{"formula": "2H-LiTaSe2", "sg": "P63/mmc", "case": "temperature: 300", "xc": "Boltzmann equation in the hybrid HSE06", "orientationally averaged κph at T = 300 K from the BTE with HSE06 force constants [W m-1 K-1]": 8.53, "smallest principal value of the HSE06 BTE lattice thermal conductivity tensor at 300 K [W m-1 K-1]": 2.44, "max/min LTC anisotropy at 300 K (DFT-HSE06 + BTE)": 4.74, "average phonon broadening relative to mode frequency at 300 K from the BTE with the HSE06 hybrid functional [%]": 2.34, "relative coherence contribution to the lattice thermal conductivity at 300 K (BTE, HSE06) [%]": 1.10}
{"formula": "NaNbO2", "sg": "P63/mmc", "case": "temperature: 300", "xc": "Boltzmann equation in the hybrid HSE06", "orientationally averaged κph at T = 300 K from the BTE with HSE06 force constants [W m-1 K-1]": 31.80, "κL along the lowest-κL direction (HSE06, 300 K) [W m-1 K-1]": 8.41, "HSE06 anisotropy ratio (max/min) of the lattice thermal conductivity at 300 K": 5.2, "mode-averaged phonon linewidth normalized by frequency at 300 K with the HSE06 hybrid functional [%]": 0.9, "relative coherence contribution to the lattice thermal conductivity at 300 K (BTE, HSE06) [%]": 0.41}
{"formula": "BaSiO3", "sg": "C2/c", "case": "temperature: 300", "xc": "Boltzmann equation in the hybrid HSE06", "orientationally averaged κph at T = 300 K from the BTE with HSE06 force constants [W m-1 K-1]": 2.21, "smallest principal value of the HSE06 BTE lattice thermal conductivity tensor at 300 K [W m-1 K-1]": 1.94, "max/min LTC anisotropy at 300 K (DFT-HSE06 + BTE)": 1.38, "mode-averaged phonon linewidth normalized by frequency at 300 K with the HSE06 hybrid functional [%]": 2.5, "relative coherence contribution to the lattice thermal conductivity at 300 K (BTE, HSE06) [%]": 10.45}
{"formula": "tetragonal CuIn2PSe2", "sg": "I-4m2, #119", "case": "temperature: 300", "xc": "Boltzmann equation in the hybrid HSE06", "orientationally averaged κph at T = 300 K from the BTE with HSE06 force constants [W m-1 K-1]": 7.86, "smallest principal value of the HSE06 BTE lattice thermal conductivity tensor at 300 K [W m-1 K-1]": 6.14, "max/min LTC anisotropy at 300 K (DFT-HSE06 + BTE)": 1.42, "average phonon broadening relative to mode frequency at 300 K from the BTE with the HSE06 hybrid functional [%]": 2.46, "relative coherence contribution to the lattice thermal conductivity at 300 K (BTE, HSE06) [%]": 1.04}